First-principles data

- Rb2BaPbSb2 (rubidium barium lead antimonide) in Pmc21: r2SCAN+rVV10 main component V_zz of the EFG tensor at Ba 11.3 ×10²¹ V/m², η of the EFG at Ba 0.15, absolute value of the nuclear quadrupole coupling constant of barium 64.6 MHz, highest ν_NQR(Ba) 32.4 MHz, main component V_zz of the EFG tensor at Pb -21.4 ×10²¹ V/m², η of the EFG at Pb 0.10
- LaGa2Ge2 in I4/mmm: r2SCAN meta-GGA main component V_zz of the EFG tensor at La -7.40 ×10²¹ V/m², η of the EFG at La 0.00, absolute value of the nuclear quadrupole coupling constant of lanthanum 36.8 MHz, highest ν_NQR(La) 7.89 MHz, main component V_zz of the EFG tensor at Ga -5.05 ×10²¹ V/m², η of the EFG at Ga 0.00
- Y2Pd4Zn5 in Fmmm: r2SCAN meta-GGA main component V_zz of the EFG tensor at Y 12.7 ×10²¹ V/m², η of the EFG at Y 0.01, main component V_zz of the EFG tensor at Pd -1.43 ×10²¹ V/m², η of the EFG at Pd 0.08, absolute value of the nuclear quadrupole coupling constant of palladium 22.8 MHz, highest ν_NQR(Pd) 6.82 MHz
- C13H4F5N in P-1: r2SCAN+rVV10 main component V_zz of the EFG tensor at N -9.23 ×10²¹ V/m², η of the EFG at N 0.13, absolute value of the nuclear quadrupole coupling constant of nitrogen 4.56 MHz, highest ν_NQR(N) 3.57 MHz
- intermetallic Sc3Ni2IrAl3 in P-62m: r2SCAN meta-GGA main component V_zz of the EFG tensor at Sc 0.81 ×10²¹ V/m², η of the EFG at Sc 0.85, absolute value of the nuclear quadrupole coupling constant of scandium 4.31 MHz, highest ν_NQR(Sc) 0.852 MHz, main component V_zz of the EFG tensor at Ni 2.80 ×10²¹ V/m², η of the EFG at Ni 0.00
- Al2ZnSe3S in P1: r2SCAN meta-GGA main component V_zz of the EFG tensor at Zn 0.90 ×10²¹ V/m², η of the EFG at Zn 0.62, absolute value of the nuclear quadrupole coupling constant of zinc 2.65 MHz, highest ν_NQR(Zn) 0.747 MHz, main component V_zz of the EFG tensor at S -8.15 ×10²¹ V/m², η of the EFG at S 0.19
- HfAlSi in Cmcm: r2SCAN meta-GGA main component V_zz of the EFG tensor at Hf -7.49 ×10²¹ V/m², η of the EFG at Hf 0.61, absolute value of the nuclear quadrupole coupling constant of hafnium 610 MHz, highest ν_NQR(Hf) 126 MHz, main component V_zz of the EFG tensor at Al 0.07 ×10²¹ V/m², η of the EFG at Al 0.86
- Fe6Ge2N in P4/mmm: r2SCAN meta-GGA main component V_zz of the EFG tensor at Ge 0.77 ×10²¹ V/m², η of the EFG at Ge 0.00, absolute value of the nuclear quadrupole coupling constant of germanium 3.66 MHz, highest ν_NQR(Ge) 0.610 MHz, main component V_zz of the EFG tensor at N -0.26 ×10²¹ V/m², η of the EFG at N 0.00
- NiRuP (nickel ruthenium phosphide) in P4/nmm: r2SCAN meta-GGA main component V_zz of the EFG tensor at Ni -1.07 ×10²¹ V/m², η of the EFG at Ni 0.36, absolute value of the nuclear quadrupole coupling constant of nickel 4.20 MHz, highest ν_NQR(Ni) 2.15 MHz, main component V_zz of the EFG tensor at Ru 2.56 ×10²¹ V/m², η of the EFG at Ru 0.47
- CdTc2O8 (cadmium technetium oxide) in P-3m1: r2SCAN+rVV10 main component V_zz of the EFG tensor at Cd 4.18 ×10²¹ V/m², η of the EFG at Cd 0.00, main component V_zz of the EFG tensor at Tc 4.37 ×10²¹ V/m², η of the EFG at Tc 0.00, absolute value of the nuclear quadrupole coupling constant of technetium 13.6 MHz, highest ν_NQR(Tc) 2.27 MHz
- intermetallic Fe3CoPd4 in C2/m: r2SCAN meta-GGA main component V_zz of the EFG tensor at Co -3.52 ×10²¹ V/m², η of the EFG at Co 0.64, absolute value of the nuclear quadrupole coupling constant of cobalt 35.8 MHz, highest ν_NQR(Co) 7.33 MHz
- YMg2In in P4/mmm: r2SCAN meta-GGA main component V_zz of the EFG tensor at Y 2.61 ×10²¹ V/m², η of the EFG at Y 0.00, main component V_zz of the EFG tensor at Mg 0.88 ×10²¹ V/m², η of the EFG at Mg 0.24, absolute value of the nuclear quadrupole coupling constant of magnesium 4.26 MHz, highest ν_NQR(Mg) 1.26 MHz